Computed values

* B<sub>3</sub>Al<sub>3</sub>As<sub>2</sub>Sb<sub>4</sub> (P3m1, no. 156): r2SCAN density 4.706 g/cm³, mean distance to the nearest neighbour 2.350 Å, lattice constant a 3.911 Å, lattice constant c 19.99 Å, mean distance from the B site to its 4 nearest neighbours 2.322 Å
* G-phase Ni<sub>16</sub>Ti<sub>6</sub>Ge<sub>7</sub>: r2SCAN density 8.01 g/cm³, energy above competing phases 30 meV/atom, cohesive energy 4.97 eV/atom, states at Fermi level 0.59 per eV per atom
* Nb<sub>2</sub>Ba<sub>2</sub>O<sub>7</sub> (P-1, no. 2), spin polarization neglected: r2SCAN density 4.47 g/cm³, cohesive energy 6.43 eV/atom
* Mn<sub>6</sub>Ge<sub>2</sub>N (P-4m2, no. 115): r2SCAN density 6.58 g/cm³
* GaNiCoTa (P-42m, no. 111): PBEsol density 11.98 g/cm³, mean distance to the nearest neighbour 2.545 Å, lattice constant a 5.781 Å, lattice constant c 6.112 Å
* HgAs<sub>2</sub>S<sub>4</sub> (P1, no. 1): r2SCAN density 4.39 g/cm³, energy above competing phases 46 meV/atom, cohesive energy 2.70 eV/atom
* glassy Si<sub>0.52</sub>Mg<sub>0.43</sub>Y<sub>0.05</sub>O<sub>1.55</sub>: a learned potential density 2.754 g/cm³, number density 77.778 atoms/nm³, mean coordination of the cations 4.471
* IrLiO<sub>2</sub> (R-3m, no. 166): r2SCAN density 9.775 g/cm³, mean distance to the nearest neighbour 2.115 Å, lattice constant a 3.154 Å, lattice constant c 13.68 Å, mean distance from the O site to its 6 nearest neighbours 2.151 Å
* Ir<sub>2</sub>ZrSi<sub>2</sub> (I4/mmm, no. 139): r2SCAN density 11.41 g/cm³, energy above competing phases 17 meV/atom, cohesive energy 6.85 eV/atom, states at Fermi level 0.31 per eV per atom
* Ti<sub>4</sub>MgO<sub>8</sub> (P1, no. 1): r2SCAN+U density 3.64 g/cm³
* Ba6In4NOClF24 (Pm): r2SCAN density 5.38 g/cm³, energy above competing phases 86 meV/atom, cohesive energy 4.64 eV/atom
* HfY<sub>3</sub>La<sub>3</sub>SrO<sub>12</sub> (P1, no. 1): r2SCAN density 6.36 g/cm³, energy above competing phases 22 meV/atom, cohesive energy 7.04 eV/atom
* Pd<sub>2</sub>TaP<sub>2</sub> (P-3m1, no. 164): r2SCAN density 9.638 g/cm³, mean distance to the nearest neighbour 2.399 Å, lattice constant a 3.885 Å, lattice constant c 6.006 Å, mean distance from the Ta site to its 6 nearest neighbours 2.643 Å
* BiBa<sub>4</sub>Sb<sub>3</sub>O<sub>10</sub> (P1, no. 1): r2SCAN density 6.433 g/cm³, mean distance to the nearest neighbour 2.132 Å, lattice constant a 6.094 Å, lattice constant b 7.293 Å, lattice constant c 7.532 Å, mean distance from Bi to its 4 nearest neighbours 2.239 Å
* GaCuGeTe<sub>4</sub> (I-4, no. 82): r2SCAN density 5.74 g/cm³, energy above competing phases -6 meV/atom, cohesive energy 3.04 eV/atom
* AlRhNi<sub>2</sub> (P4/mmm, no. 123): r2SCAN density 8.557 g/cm³, mean distance to the nearest neighbour 2.514 Å, lattice constant a 3.555 Å, lattice constant c 3.797 Å, mean distance from the Ni site to its 12 nearest neighbours 2.572 Å
* SnHf<sub>7</sub>O<sub>15</sub> (P2<sub>1</sub>, no. 4): r2SCAN density 9.59 g/cm³, energy above competing phases 45 meV/atom, cohesive energy 7.48 eV/atom
* InRh<sub>2</sub>P (Pmmn, no. 59): r2SCAN density 8.93 g/cm³, energy above competing phases -42 meV/atom, cohesive energy 4.89 eV/atom, states at Fermi level 0.28 per eV per atom
* barylite-1O (Be<sub>2</sub>BaSi<sub>2</sub>O<sub>7</sub>): r2SCAN density 4.01 g/cm³, energy above competing phases -39 meV/atom, cohesive energy 6.40 eV/atom [lab value: Be2BaSi2O7 (barylite, Pna21): density = 4.046 g/cm³]
* germanium monosulfide (Cmcm, no. 63): r2SCAN+D4 density 3.59 g/cm³, energy above competing phases 27 meV/atom [lab value: GeS (amorphous): density = 3.31 g/cm³ (red-brown form, specific gravity)]
* glassy Ge<sub>0.38</sub>S<sub>0.38</sub>Te<sub>0.24</sub>: r2SCAN+rVV10 (remark: a learned potential made the glass) density 4.08 g/cm³
* amorphous Hf57Si35Sr8 oxide: r2SCAN+rVV10 (remark: a learned potential made the glass) density 6.46 g/cm³
* amorphous Ge14Te46Se40: r2SCAN+rVV10 (remark: a learned potential made the glass) density 5.028 g/cm³, Young's modulus 16.748 GPa, mean coordination 2.370, mean bond length 2.571 Å, formation energy -0.013 eV/atom
* CdMg<sub>3</sub>Se<sub>4</sub> (Cm, no. 8): r2SCAN density 3.874 g/cm³, mean distance to the nearest neighbour 2.581 Å, lattice constant a 15.60 Å, lattice constant b 4.249 Å, lattice constant c 7.347 Å, β of the conventional cell 118.1 °
* glassy Bi<sub>0.35</sub>La<sub>0.05</sub>Te<sub>0.6</sub>O<sub>1.8</sub>: r2SCAN+rVV10 (remark: a learned potential made the glass) density 6.641 g/cm³, Young's modulus 43.330 GPa, mean coordination of the cations 4.725, mean bond length 2.161 Å, formation energy -1.324 eV/atom
* InTa<sub>3</sub> (Pm-3n, no. 223): r2SCAN+rVV10 density 14.83 g/cm³, energy above competing phases 74 meV/atom, cohesive energy 6.85 eV/atom, states at Fermi level 1.58 per eV per atom
* manganese mononitride (F-43m, no. 216): r2SCAN+rVV10 density 5.27 g/cm³, cohesive energy 4.62 eV/atom, states at Fermi level 0.704 per eV per atom
* fcc nickel, spin polarization neglected: r2SCAN density 9.40 g/cm³, cohesive energy 4.51 eV/atom, states at Fermi level 3.438 per eV per atom [lab value: Ni (Fm-3m): density = 8.908 g/cm³ (298 K); Ni (fcc, Fm-3m): cohesive energy = 102.8 kcal/mol, or 4.458 eV per atom (heat of sublimation)]
* Al<sub>3</sub>Cu<sub>2</sub>RhScZr<sub>2</sub> (Amm2, no. 38): r2SCAN density 5.909 g/cm³, mean distance to the nearest neighbour 2.591 Å, lattice constant a 4.098 Å, lattice constant b 11.23 Å, lattice constant c 6.573 Å, mean distance from Zr to its 15 nearest neighbours 3.081 Å
* Mo<sub>3</sub>WCu<sub>8</sub>Te<sub>16</sub> (P-4m2, no. 115): r2SCAN+rVV10 density 6.49 g/cm³, energy above competing phases 48 meV/atom, cohesive energy 3.66 eV/atom
* NiYGe<sub>2</sub> (Cmcm, no. 63): r2SCAN density 6.91 g/cm³, energy above competing phases -16 meV/atom, cohesive energy 4.87 eV/atom, states at Fermi level 0.39 per eV per atom
* VCu<sub>3</sub>O<sub>6</sub> (P-1, no. 2): r2SCAN density 4.71 g/cm³, energy above competing phases 14 meV/atom, cohesive energy 4.68 eV/atom